When Cs3Sn3SiCl13 (space group P-3) is calculated with HSEsol, the unit-cell volume (40 atoms) is 1784 Å³. When ScAsSe2Te (space group R3m, rhombohedral) is calculated with optB88-vdW, the cell volume V (hexagonal axes) is 789.7 Å³ and the number of formula units Z is 6. We ran r²SCAN-L on Au5Sn (space group R32, rhombohedral) and found that its unit-cell volume (hexagonal axes, 18 atoms) is 341.4 Å³. When NbPdTe5 (space group Pnma, orthorhombic) is calculated with r²SCAN+rVV10, the cell volume V is 772.0 Å³ and the number of atoms in the cell is 28.